## SrAu3Ga [I4mm]
r2SCAN results
remark: doubtful: it relaxed to a cell whose proportions differ from the given one's by over 8%
unit cell volume: 222.8 Å³
number of formula units Z: 2

## magnesia
r2SCAN results
unit cell volume (Z = 4): 74.32 Å³
volume per atom: 9.290 Å³

## RuBa2N2 [I4/mmm]
r2SCAN results
unit cell volume: 226.9 Å³
number of formula units Z: 2
volume per atom: 22.69 Å³

## CoYTm2 [Pnma]
r2SCAN results
cell volume: 393.0 Å³
number of atoms in the cell: 16

## MnHg2CdS4 [Cm]
MACE-MPA-0 (machine-learned potential) results
remark: not the ground state
unit cell volume: 408.0 Å³
number of atoms in the cell: 16
volume per atom: 25.50 Å³

## Mg8Cu16PbSi7Se24S8 [Cm]
r2SCANh results
volume of the unit cell (128 atoms): 2735 Å³

## Ag2Mn [P4/nmm]
SevenNet-l3i5 (machine-learned potential) results
remark: not the ground state
conventional cell volume: 105.0 Å³
number of formula units Z: 2

## PdCo [P-6m2]
MEAM (force field) results
cell volume: 26.32 Å³
number of formula units Z: 1